Formula  Space group  Functional  Result
CsO  P-62m  PET-OMat-S (machine-learned potential)  cell volume V (12 atoms) 318.6 Å³
Mg4CdS5  I-4  HSEsol  cell volume V (20 atoms) 454.8 Å³
DyCoGa5  P4/mmm  r²SCAN  cell volume V 117.7 Å³; number of atoms in the cell 7; volume per atom 16.82 Å³
KAlS2  I-4m2  OFR2  cell volume V (8 atoms) 176.7 Å³
beta-cristobalite SiO2  I-42d  PBE  cell volume V (Z = 4) 187.7 Å³
Zn4V2O9  P21  r²SCAN  cell volume V (60 atoms) 721.8 Å³; volume per atom 12.03 Å³
Zn2InAlO5  P63/mmc  PBEsol  cell volume V (18 atoms) 205.4 Å³
YTiSi  P4/nmm  r²SCAN+SOC  cell volume V 123.6 Å³; number of formula units Z 2; volume per atom 20.60 Å³
La3Al2RhO9  P-3m1  r²SCAN  cell volume V (Z = 1) 169.7 Å³; volume per atom 11.31 Å³
Ta2VB6  P6/mmm  r²SCAN  cell volume V (Z = 1) 79.02 Å³
Pb2SeTe  P4/nmm  WC  cell volume V (8 atoms) 246.9 Å³
In3Ti2N5  P3  r²SCAN  cell volume V (Z = 8) 1094 Å³